{"compound": "hcp Rh", "method": "PET-OMat-S (machine-learned potential)", "conventional cell volume [Å³]": 28.26, "number of atoms in the cell": 2}
{"compound": "C3Ge4Si3Sn2", "space_group": "P1", "method": "MACE-MPA-0 (machine-learned potential)", "conventional cell volume [Å³]": 212.7, "number of atoms in the cell": 12}
{"compound": "O2Y2Zr", "space_group": "I4/mmm", "method": "DFT-r2SCAN", "unit cell volume [Å³]": 222.0, "number of formula units Z": 2, "volume per atom [Å³]": 22.20}
{"compound": "ordered SnSe0.5Te0.5", "space_group": "Pmmn", "method": "DFT-r2SCAN", "volume of the conventional unit cell (8 atoms) [Å³]": 237.9}
{"compound": "Ca2CdO3", "space_group": "Immm", "method": "DFT-r2SCAN", "cell volume [Å³]": 163.3, "number of formula units Z": 2, "volume per atom [Å³]": 13.61}
{"compound": "Ga3MoZr", "space_group": "C2", "method": "DFT-r2SCAN", "conventional cell volume [Å³]": 325.0, "number of formula units Z": 4, "volume per atom [Å³]": 16.25}
{"compound": "TiWP2", "space_group": "P-6m2", "method": "DFT-r2SCAN", "unit-cell volume (4 atoms) [Å³]": 59.16}
{"compound": "AgAl2HgO4", "space_group": "P-6m2", "method": "DFT-r2SCAN", "unit-cell volume (8 atoms) [Å³]": 92.80}
{"compound": "InTe-I", "method": "PET-OMat-S (machine-learned potential)", "unit cell volume [Å³]": 540.6, "number of formula units Z": 8}
{"compound": "Bi2Li3Y", "space_group": "P-3m1", "method": "SevenNet-0 (machine-learned potential)", "cell volume V [Å³]": 138.0, "number of formula units Z": 1, "volume per atom [Å³]": 23.00}
{"compound": "Ga5InN6", "space_group": "P3m1", "method": "DFT-HSE06", "unit cell volume [Å³]": 144.3, "number of formula units Z": 1}
{"compound": "Sr2PdH4", "space_group": "I4/mmm", "method": "DFT-PBEsol", "volume of the conventional unit cell [Å³]": 200.9, "number of atoms in the cell": 14, "volume per atom [Å³]": 14.35}